Calculated properties

At the PET-MAD-S 1.6+D3(BJ) (machine-learned potential) level, K2YScTe4 (P2/m) shows a unit cell volume (8 atoms) of 266.0 Å³. According to B1WC, LaLuCu2O2Te2 (P4mm) has a unit cell volume (8 atoms) of 149.4 Å³. According to PET-MAD-S 1.6+D3(BJ) (machine-learned potential), Zn2SeTe (P3m1) has a unit cell volume of 301.7 Å³ and a number of formula units Z of 3. At the DFT-HSE06 level, Ti6NiAs2 (P-62m) shows a unit cell volume (9 atoms) of 137.9 Å³ and a volume per atom of 15.32 Å³. At the DFT-PBEsol level, K2CeAg2S4 (C2/m) shows a unit cell volume (Z = 2) of 424.6 Å³. At the PET-OMAD-S (machine-learned potential) level, KNaLi2Be4Sb3P (Cm) shows a unit cell volume of 458.8 Å³ and a number of formula units Z of 2. At the DFT (LDA) level, SnMgO2 (P4/nmm) shows a unit cell volume of 111.4 Å³ and a number of atoms in the cell of 8. At the r²SCAN+U level, FeSc3O6 (C2/c) shows a unit cell volume (Z = 8) of 923.2 Å³.